## Co3InC [No. 221]
PET-OMat-S (machine-learned potential) results
mean atomic volume: 11.2 Å^3/atom